{"compound": "Sr8Pt7TiTe8O48", "space_group": "P312", "method": "r2SCANh", "energy of formation [eV per atom]": -1.68}
{"compound": "CsCl-type LuCd", "space_group": "Pm-3m", "method": "r²SCAN", "electron phonon coupling lambda": 0.29, "three lowest branches share of lambda [%]": 48, "superconducting temperature [K]": 0.00, "superconducting temperature anisotropic [K]": 0.00, "Sommerfeld coefficient with phonon enhancement [mJ/(K² mol of formula units)]": 3.6, "states of both spins at Fermi level [per eV per atom]": 0.59}
{"compound": "NH4VBr3", "space_group": "P63", "method": "r²SCAN", "mean field temperature [K]": 385, "Curie Weiss temperature [K]": -325}
{"compound": "Zr4NiGa", "space_group": "I422", "method": "r²SCAN", "width of hyperbolic range [eV]": 0.00, "mean interband ε2 from 800 to 2500 nm": 58}
{"compound": "TaNi2Pt", "space_group": "I-4m2", "method": "r²SCAN", "elastic constant (C11) [GPa]": 332, "elastic constant (C12) [GPa]": 225, "elastic constant (C13) [GPa]": 208, "elastic constant (C33) [GPa]": 393, "elastic constant (C44) [GPa]": 127, "elastic constant (C66) [GPa]": 158}
{"compound": "Pb2TaO4", "space_group": "I4/mmm", "system": "at 2 GPa", "method": "HSE06", "volume [Å³ per atom]": 15.0}
{"compound": "Ti2ON2", "space_group": "P1", "method": "r²SCAN", "energy above hull [meV/atom]": 65, "cohesive energy [eV/atom]": 6.48, "density [g/cm³]": 4.43}
{"compound": "MgNiO2", "space_group": "I41/amd", "system": "at 600 K", "method": "r2SCAN+U", "median free path (heat carriers) [nm]": 150, "median speed (heat carriers) [km/s]": 4.7, "median lifetime (heat carriers) [ps]": 32}